Simulation summary

| compound | space group | theory | result |
|---|---|---|---|
| Ga2Au2Sr | No. 129 | PBEsol + SOC | superconducting gap parameter Δ 0.23 meV; relative spread of the superconducting gap 31 %; London length λ_L 54 nm; SC coherence length (ξ) 350 nm; electronic heat capacity coefficient renormalised by electron-phonon coupling 8.5 mJ/(K² mol of formula units); spin-summed density of states at the Fermi energy 0.43 per eV per atom |
| MnRbO4 | No. 62 | DFT-r2SCAN | shortest Mn–O distance 1.59 Å; shortest Rb–O distance 2.96 Å |